First-principles data

HSEsol predicts that Ba<sub>24</sub>In<sub>15</sub>SbP<sub>32</sub> (P1) has a unit cell volume of 2114 Å³, a number of formula units Z of 1 and a volume per atom of 29.36 Å³.
r2SCAN+rVV10 predicts that iodine(I) chloride (P2<sub>1</sub>/c) has a unit cell volume (16 atoms) of 533.6 Å³ and a volume per atom of 33.35 Å³.
LDA predicts that Ni<sub>6</sub>InTe<sub>2</sub> (I4mm) has a unit cell volume (Z = 2) of 257.9 Å³.
SevenNet-l3i5 (machine-learned potential) predicts that ordered Ga<sub>0.8</sub>Al<sub>0.2</sub>P (Imm2) has a unit cell volume (20 atoms) of 416.4 Å³.
r2SCAN0 predicts that KLiSiF<sub>6</sub> (P6<sub>3</sub>mc) has a unit cell volume (Z = 2) of 233.1 Å³ and a volume per atom of 12.95 Å³.
LDA gives BiAlBr6 (R-3) a unit cell volume (hexagonal axes) of 656.0 Å³ and a number of atoms in the cell of 24.
HSE predicts that Mg3SbN (Pm-3m) has a unit cell volume (5 atoms) of 81.75 Å³.
r2SCAN+rVV10 gives Mg<sub>4</sub>CuAg<sub>3</sub>Sb<sub>4</sub> (I-4c2) a unit cell volume (48 atoms) of 1028 Å³ and a volume per atom of 21.42 Å³.